| formula | symmetry | functional | result |
|---|---|---|---|
| Ag7 Cu1 | No. 139 | SevenNet-l3i5 (machine-learned potential) | conventional cell volume (16 atoms) 277.6 Å³ |
| La1 Pd2 Sn2 | No. 129 | DFT (r2SCAN) | conventional cell volume (10 atoms) 227.5 Å³ |